Calculated properties

Meep, on r2SCAN+rVV10 with the gap of HSE06 run on Sn20Te9S30Cl20 (P1), gap: HSE06, wavelength: 193, period: 100, width: 30, height: 150 finished: WGP ER (λ = 193 nm) = 32.2 dB, pass-axis transmittance of the wire grid at 193 nm = 27 %